First-principles data

Calculations on HgY (space group Pm-3m) with PET-OMAD-S (machine-learned potential) yield a linear CTE α_avg (300 K) of 16.16 ×10⁻⁶ K⁻¹, a Grüneisen parameter at 300 K of 1.964, a molar heat capacity at constant pressure and 300 K of 50.48 J/(mol K) and an entropy (298.15 K) of 100.34 J/(mol K).
Calculations on Nb3CrFe8 (space group R3m) with r2SCAN yield an E_above_hull of 41 meV per atom, an E_coh of 4.99 eV atom⁻¹, a DOS at the Fermi level of 0.64 per eV per atom, a band value of the electronic specific heat coefficient of 18.1 mJ/(mol K²) and a volumetric mass density of 8.03 g/cm^3.
Calculations on Ta2VSnSe8 (space group P3m1) (uniaxial strain ε = -3% along [11-20]) with PBEsol+DMFT yield a Sommerfeld coefficient γ of 25.14 mJ/(mol K²).
With r2SCAN, we obtain for La2IrZn7 (space group P-4m2) an E_above_hull of 60 meV per atom, an E_coh of 2.91 eV atom⁻¹, a DOS at the Fermi level of 0.52 per eV per atom, a band value of the electronic specific heat coefficient of 12.3 mJ/(mol K²), a volumetric mass density of 8.07 g/cm^3 and a formation energy with SOC of -0.375 eV atom⁻¹.